Within PBEsol, quasi-harmonic to first order, at constant pressure, with the electrons' part, if any, Y2Zn17 in R-3m is found to have a heat capacity at constant pressure at 300 K by PBEsol of 473 J/(mol K).

B1 silver(I) chloride (AgCl) was studied in PBEsol, where its mean linear thermal expansion coefficient at 300 K equals 27.33 10⁻⁶/K, its mean Grüneisen parameter at 300 K equals 2.334, its heat capacity at constant pressure at 300 K equals 51.50 J/(mol K) and its entropy at 298.15 K equals 95.20 J/(mol K). As measured, it has a linear thermal expansion coefficient of 30 10⁻⁶/K (293 to 333 K), a Grüneisen parameter of 2.08, a heat capacity of 50.79 J/(mol K) (298 K) and a standard entropy of 96.2 J/(mol K) (chlorargyrite, 298.15 K).

Within PBEsol, rock-salt potassium bromide (KBr) in Fm-3m, No. 225 is found to have a mean electronic relative permittivity of 2.615, a mean linear thermal expansion coefficient at 300 K of 39.76 10⁻⁶/K, a mean Grüneisen parameter at 300 K of 1.600, a heat capacity at constant pressure at 300 K of 51.86 J/(mol K), an entropy at 298.15 K of 96.34 J/(mol K) and a long-wavelength refractive index (mean over directions) of 1.617. Measurements on it find an electronic permittivity of 2.36 (298 K), a linear thermal expansion coefficient of 43 10⁻⁶/K (293 to 333 K), a Grüneisen parameter of 1.46 (NaCl structure, thermodynamic), a heat capacity of 12.25 cal/(mol K), a standard entropy of 95.9 J/(mol K) (298 K) and a refractive index of 1.54 (at 1550 nm).

Within self-consistent phonons (a learned potential corrected by PBEsol, on DFT's structure as the potential relaxed it when warm), LiLuS2 in R-3m (temperature: 300) is found to have a vibrational free energy at 300 K by SCPH in a potential corrected to PBEsol of -7.8 meV per atom, a vibrational entropy at 300 K by SCPH in a potential corrected to PBEsol of 117.6 J/(mol K) and a temperature from which it is stable by SCPH in a potential corrected to PBEsol of 0.0 K.